Simulation summary

orthorhombic Lu2Pt (#62) by DFT-r2SCAN => mean Bader charge (Lu) 1.44 e, mean Bader charge (Pt) -2.88 e
orthorhombic BiGaNSc4 (#63) by DFT-r2SCAN => magnetisation 0.066 T, spin polarisation at Fermi level 34 %
monoclinic Al11O18Rh (#8), dopants close together by DD-RSH-CAM => calculated widest gap near the Fermi level 7.486 eV, calculated gap between filled and empty levels 7.486 eV
rutile GeO2 (P42/mnm), Ga on Ge's site next to N on O's site by PBE0 (remark: Ga_Ge–N_O(+3) has rearranged away from the named sites; the host may rearrange around N_O(+4)) => binding energy (positive if they attract) (Ga_Ge(-1) + N_O(+4) → Ga_Ge–N_O(+3)) 2.82 eV
Ti4Pd4Au (I4/mmm) by DFT-r2SCAN => mean Bader charge (Ti) 1.05 e, mean Bader charge (Pd) -0.83 e, mean Bader charge (Au) -0.71 e
rhombohedral KS2Ti (#160) by DFT-r2SCAN => elastic constant (C11) 107 GPa, elastic constant (C12) 33.6 GPa, elastic constant (C13) 30.1 GPa, elastic constant (C33) 125 GPa, elastic constant (C44) 33.6 GPa, elastic constant (C14) -1.7 GPa
NaWO3 (Pm-3m) by DFT-r2SCAN => nearest neighbours (W–O) 1.94 Å, nearest neighbours (Na–O) 2.74 Å
tetragonal AsNi5Sc (#123) by DFT-r2SCAN => colour CIELAB (L*) 81, colour CIELAB (a*) 3, colour CIELAB (b*) 6, colour CIELAB (C*) 7
tetragonal AsLaOTa (#129), constrained to the LaTaPO lattice by DFT-PBEsol (remark: without LO-TO splitting) => top optical phonon 456 cm⁻¹
orthorhombic BeGd2O5Sr (#33) by DFT-r2SCAN (remark: the magnetic order is undecided) => largest atomic moment 6.88 μB, magnetisation 0.00 T, lead of parallel spins over the best other order -2 meV per magnetic atom
La2Pd2GeAs (P-6m2) by DFT-r2SCAN => mean Bader basin volume (La) 21.9 Å³, mean Bader basin volume (Pd) 22.6 Å³, mean Bader basin volume (Ge) 23.6 Å³, mean Bader basin volume (As) 24.3 Å³
orthorhombic CuHfS3Tl (#63), temperature: 900, carriers: electrons, doping: 19 by DFT-r2SCAN => mobility of electrons at 900 K by AMSET along the second-best axis 0.0 cm²/(V s), share of polar phonons in the pure crystal's scattering of electrons at 900 K 97 %, rate at which polar phonons scatter electrons in the pure crystal at 900 K 661.1 per ps, mobility with 10¹⁹ electrons per cm³ at 900 K by AMSET 3 cm²/(V s), conductivity with 10¹⁹ electrons per cm³ at 900 K by AMSET 5 S/cm, peak power factor with electrons at 900 K by AMSET along the best axis 37.4 μW/(cm K²)
hexagonal GeYZn (#194) by DFT-r2SCAN => shear modulus 63.5 GPa, Young's modulus 153 GPa, Poisson ratio 0.21, density 6.22 g/cm³, hydrostatic bulk modulus 84.4 GPa, universal anisotropy index 0.16
diamond (carbon), substitutional magnesium dopant complexed with a carbon interstitial by DFT-HSE06 => net spin moment (charge -1) 1 μB, net spin moment (charge -2) 0 μB
K4ZnP2 (R-3m) by r2SCAN+rVV10 shifted to the HSE06 gap => calculated onset above band gap 0.78 eV, onset of direct absorption at 10 per μm 2.83 eV, direct absorption at 589 nm 0.22 per μm, efficiency of an ideal solar cell 0.5 μm thick by direct absorption 11.3 %
Y2V4Si3C3 (C2/c) by DFT-r2SCAN => field gradient Vzz (Y) -2.18 ×10²¹ V/m², field gradient's asymmetry (Y) 0.80
C8H7O2RbTe (P21/c) by r2SCAN+rVV10 => nearest neighbours (H–C) 1.08 Å, nearest neighbours (C–O) 1.24 Å, nearest neighbours (C–C) 1.39 Å, nearest neighbours (C–Te) 2.11 Å, nearest neighbours (Rb–O) 2.87 Å
monoclinic SSe2 (#5), substitutional chlorine impurity at the sulfur site by r2SCAN+rVV10 with HSE06 band edges => transition level above valence band (+1/0) 0.50 eV, transition level below conduction band (+1/0) 1.54 eV, transition level above valence band (0/-1) 1.18 eV, transition level below conduction band (0/-1) 0.87 eV
orthorhombic AgNpSe3Tl (#63) by r2SCAN+rVV10 => distance to the next valence band of its spin 0.02 eV
orthorhombic Co2Ir3Ni (#65) by r2SCAN + SOC => magnetic anisotropy constant 6.26 MJ/m³, magnetic anisotropy energy 0.98 meV per magnetic atom, spin magnetisation 0.14 T
hexagonal Se4Ta3 (#176) by DFT-r2SCAN => colour CIELAB (L*) 70, colour CIELAB (a*) 0.00, colour CIELAB (b*) -1, colour CIELAB (C*) 1
Tl2Cu3Br8 (C2/m) by r2SCAN+U+rVV10 => field gradient Vzz (Tl) -16.8 ×10²¹ V/m², field gradient's asymmetry (Tl) 0.17
orthorhombic MoO6RuSc (#35), spin-paired calculation by DFT-r2SCAN => density 5.57 g/cm³, cohesive energy 5.90 eV/atom, states at Fermi level 0.262 per eV per atom
monoclinic CrS4Ti2 (#12) by DFT-r2SCAN => elastic constant (C11) 154 GPa, elastic constant (C12) 44.0 GPa, elastic constant (C13) 26.3 GPa, elastic constant (C22) 172 GPa, elastic constant (C23) 30.9 GPa, elastic constant (C33) 163 GPa
tetragonal FGaMoO4 (#129), p-type transport by HSE06 + SOC => Seebeck coefficient at 600 K (doping 1e+18 per cm³) 706 μV/K, Seebeck coefficient at 600 K (doping 1e+19 per cm³) 508 μV/K, Seebeck coefficient at 600 K (doping 1e+20 per cm³) 314 μV/K, Seebeck coefficient at 600 K (doping 1e+21 per cm³) 150 μV/K
orthorhombic Be4CdS2Se3 (#44) by DFT-r2SCAN => lowest optical phonon at the zone centre (negative if imaginary) 49.87 cm⁻¹, mean electronic relative permittivity 5.620, long-wavelength refractive index (mean over directions) 2.371
monoclinic BaO3PtSr (#12) by DFT-r2SCAN => static permittivity 15
hexagonal GeMg4Rh2Si (#187) by DFT-r2SCAN => electrons per atom (filled shells, Rh 4d) 8.7, band centre from the Fermi level (filled shells, Rh 4d) -2.78 eV, electrons per atom (filled shells, Ge 4s) 1.6, band centre from the Fermi level (filled shells, Ge 4s) -9.13 eV, electrons per atom (filled shells, Ge 4p) 3.5, band centre from the Fermi level (filled shells, Ge 4p) -3.32 eV
Ca2Al3Ge (Pmm2) by DFT-r2SCAN => elastic constant (C44) 28.5 GPa, elastic constant (C55) 49.7 GPa, elastic constant (C66) 29.2 GPa
trigonal Ba2H3I (#164) by DFT-r2SCAN => density 4.71 g/cm³, energy above competing phases -13 meV/atom, cohesive energy 3.11 eV/atom
cuspidine-type Ga2La4O9 by DFT-r2SCAN => highest polar longitudinal frequency 772 cm-1
V4WMn5 (P4/mmm) by DFT-r2SCAN => unscreened plasma energy of free electrons 4.15 eV, least unscreened plasma energy over polarisations 3.68 eV, lowest plasmon 16.33 eV, sunlight absorbed by an opaque piece 44 %, daylight through a 10 nm film 24 %, width of hyperbolic range 0.00 eV